Computed values

Task: estimate the r2SCAN meta-GGA result for tetragonal CaFeAsF (P4/nmm) (at T = 300 K).
Answer: median free path (heat carriers) 19 nm, median speed (heat carriers) 2.3 km/s and median lifetime (heat carriers) 9.0 ps

Q: What does r2SCAN meta-GGA give for tetragonal intermetallic Sr₄AgAu (P4/mmm)?
A: The field gradient Vzz (Sr) is -0.98 ×10²¹ V/m², the field gradient's asymmetry (Sr) is 0.50, the quadrupole coupling size (Sr) is 7.21 MHz and the highest NQR line (Sr) is 1.18 MHz.